Simulation summary

When Al2 Mg1 Sr1 Zn2 [P-3m1] is calculated with r²SCAN, the unit cell volume (Z = 1) is 127.8 Å³ and the volume per atom is 21.30 Å³. We ran r2SCAN+rVV10+SOC on Al1 Ge1 Te3 [P-31m] and found that its unit cell volume (Z = 2) is 298.9 Å³.